Calculated properties

Crystal & Space group & Case & Method & Remark & Result \\
\hline
cubic TiNbVMo & #216 & - & DFT (r2SCAN) & - & N(EF) 0.84 per eV per atom \\
W2CSe2 & R-3m & - & HSE06+D3(BJ) & - & softest optical mode frequency at q = 0 (negative if unstable) 112.9 cm⁻¹ \\
CrTa4NbC6 & P2/m & - & DFT (r2SCAN) & - & polycrystalline longitudinal sound velocity 7.026 km s⁻¹; transverse wave speed cT in a polycrystalline solid 4.215 km s⁻¹; elastic Debye temperature θD 626.1 K \\
tetragonal NdAg2Si2 & #139 & - & DFT (r2SCAN) & - & bulk modulus B 102 GPa \\
rhombohedral Rb2Na(CO3)2 & #166 & - & DFT (r2SCAN) & - & per-atom electron population of the occupied Rb(4p) states 6.0; occupied Rb 4p band centre relative to EF -9.29 eV; per-atom electron population of the occupied C(2p) states 1.4; occupied C 2p band centre relative to EF -5.95 eV; per-atom electron population of the occupied O(2p) states 4.8; occupied O 2p band centre relative to EF -3.17 eV \\
Rb4BaMn3F12 & Im-3m & - & r2SCAN+U & - & hull distance 77 meV/atom; ρ 4.12 g cm⁻³ \\
monoclinic Pb2NpCl8 & #12 & - & r2SCAN+rVV10 & - & effective density of states in the valence band at 300 K 3.7e+20 per cm³; energy separation to the next valence band of the same spin 0.00 eV; ΔE to VB top of opposite spin 0.69 eV \\
hexagonal SrPd2Zn3 & #191 & - & DFT (r2SCAN) & - & average Bader volume of Sr 18.8 Å³; average Bader volume of Pd 20.7 Å³; average Bader volume of Zn 16.6 Å³ \\
orthorhombic FeCoB & #51 & - & DFT (r2SCAN) & - & saturation magnetization 1.71 T; spin polarization ratio at the Fermi level -64 % \\
monoclinic ordered Ge0.2Si0.8C & #4 & - & r2SCAN+rVV10 & - & G 193 GPa; tensile modulus 449 GPa \\
trigonal Ti3TaGe2 & #164 & - & optPBE-vdW & - & density of states within about 0.2 eV of the Fermi energy 0.654 states/eV per atom \\
orthorhombic Cs2CoTiS4 & #70 & - & hybrid DFT (HSE06) & - & calculated energy gap 3.23 eV \\
orthorhombic SnAs2 & #55 & temperature: 300 & derived from AMSET without the carriers' screening of phonons (r2SCAN's bands fitted to HSE06's, with spin-orbit coupling), and from the phonons' Boltzmann equation (r2SCAN+rVV10) & - & maximum p-type thermoelectric figure of merit at 900 K (κL scaled from 300 K) 1.04 \\
Nb3Sn–CdSe(10-10) interface & - & - & r2SCAN with HSE06 band edges & this method failed its lab check & ΦBn -0.11 eV; ΦBp 1.53 eV \\
monoclinic AlNbO4 & - & Nb 3d5/2 core-level photoemission & hybrid DFT (HSE06) & - & core-electron binding energy (CEBE) measured from the VB top 202.88 eV \\
Zn2HfO4 & Pbam & - & DSH & - & calculated smallest valence-to-conduction band gap at the same k-point 5.574 eV \\
Ti2Mn2VNiAl2 & P-4m2 & - & DFT (r2SCAN) & - & ρ 5.442 g cm⁻³; average nearest-neighbor distance 2.613 Å; unit cell dimension a 4.288 Å; length of lattice vector c 6.127 Å; mean Ni-site bond distance (CN = 8) 2.610 Å \\
tetragonal SrAu3Si & #107 & - & DFT (r2SCAN) & - & N(EF) 0.36 per eV per atom \\
hexagonal Y3ZnAl3Sn2 & #189 & - & DFT (r2SCAN) & - & maximum ρλ over the transport axes 25.5 ×10⁻¹⁶ Ω m² \\
crystalline Ta3Os/amorphous HfSiO4 gate stack, interfacial oxygen 4.5 nm⁻² & - & - & DFT (r2SCAN) & a learned potential made the glass; this method failed its lab check & EWF 4.414 eV \\
orthorhombic Sr4IrZn3 & #25 & - & DFT (r2SCAN) & - & Sr 4d PDOS at EF (states/eV/Sr atom) 0.67; Ir 5d PDOS at EF (states/eV/Ir atom) 0.36; Zn 3d PDOS at EF (states/eV/Zn atom) 0.008 \\
tetragonal ZrAuGe2 & #139 & - & DFT (r2SCAN) & metallic, and in good metals electrons carry most of the heat & B/G 2.29; longitudinal sound velocity vL 4.43 km s⁻¹; shear-wave speed cs 2.33 km s⁻¹; average sound speed v_avg 2.60 km s⁻¹; θ_Debye 295 K; minimum phonon thermal conductivity 0.73 W/(m·K) \\
crystalline VWN2/amorphous ZrO2 gate stack, interfacial oxygen 2 nm⁻² & - & - & DFT (r2SCAN) & a learned potential made the glass & vacuum work function of the electrode cleaved from the insulator 4.878 eV; rigid work of separation 3.490 J/m^2 \\
monoclinic C3H9SBr & #11 & - & r2SCAN+rVV10 & - & per-atom electron population of the occupied C(2p) states 3.4; per-atom electron population of the occupied H(1s) states 0.6; normalized first moment of the occupied H 1s projected density of states about the VBM -5.37 eV; per-atom electron population of the occupied S(3p) states 3.6; per-atom electron population of the occupied Br(4p) states 5.8; normalized first moment of the occupied Br 4p projected density of states about the VBM -0.19 eV \\
Na2AgAsSeS3 & Cm & - & MACE-MPA-0 (machine-learned potential) & - & bulk modulus B 23 GPa \\
tetragonal ordered Cd0.5Zn0.5S & #122 & - & DFT (r2SCAN) & - & per-atom electron population of the occupied Cd(4d) states 10; normalized first moment of the occupied Cd 4d projected density of states about the VBM -7.68 eV; per-atom electron population of the occupied Zn(3d) states 10; normalized first moment of the occupied Zn 3d projected density of states about the VBM -5.99 eV; per-atom electron population of the occupied S(3p) states 5.2; normalized first moment of the occupied S 3p projected density of states about the VBM -2.27 eV \\
hexagonal KGdO2 & #194 & - & DFT (r2SCAN) & - & m*_DOS (electrons) 1.7 m_0; effective density of states at the conduction band edge at 300 K 5.6e+19 per cm³; ΔE to next CB (same spin) 0.00 eV; hole mass 4.0 m_0; hole density-of-states effective mass 10 m_0; effective density of states in the valence band at 300 K 8.3e+20 per cm³ \\
rhombohedral Mg4Pd3Cu & #166 & - & DFT (r2SCAN) & - & G 32 GPa; tensile modulus 86 GPa \\
orthorhombic Ca2BiTaO6 & #36 & - & r2SCAN shifted to the HSE06 gap & - & direct-transition absorption onset at α = 1 × 10⁴ cm⁻¹ 4.92 eV; calculated offset of the absorption onset above the band gap 0.58 eV; direct-transition absorption onset at α = 10 × 10⁴ cm⁻¹ 5.46 eV; absorption coefficient at 589 nm from direct transitions 0.00 per μm; limiting efficiency of a 0.5-micrometre-thick solar cell based on the direct absorption spectrum 0.0 % \\
tetragonal CaTiPd6 & #123 & - & DFT (r2SCAN) & - & G 50.6 GPa; tensile modulus 135 GPa; Poisson ratio 0.34; ρ 9.47 g cm⁻³; K 138 GPa; universal anisotropy index A^U 1.1 \\
BaVSi2O7 & Cmcm & - & r2SCAN+U shifted to the HSE06 gap & - & direct-transition absorption onset at α = 1 × 10⁴ cm⁻¹ 5.50 eV; calculated offset of the absorption onset above the band gap 1.02 eV; direct-transition absorption onset at α = 10 × 10⁴ cm⁻¹ 7.23 eV; absorption coefficient at 589 nm from direct transitions 0.00 per μm; limiting efficiency of a 0.5-micrometre-thick solar cell based on the direct absorption spectrum 0.0 % \\
monoclinic Ge2SbTe4 & #12 & (0 0 1)-oriented surface, terminated by a half-occupied layer of Ge, with Te beneath & r2SCAN+rVV10 & - & work function 4.82 eV \\